Calculated properties

When scheelite-type WBaO4 is calculated with r2SCAN meta-GGA, the electron self-trapping energy is 1.01 eV, the depth of the self-trapped electron's level is 2.49 eV and the depth of the level of an electron self-trapped on W is 2.49 eV. When TlVO3 in Pbcm is calculated with r2SCAN meta-GGA, the electron self-trapping energy is 0.59 eV, the depth of the self-trapped electron's level is 1.48 eV and the electron hopping barrier is 0.08 eV. We ran r2SCAN meta-GGA on mazorite (Ba3P2O8) and found that its electron self-trapping energy is 0.45 eV and its depth of the self-trapped electron's level is 1.33 eV.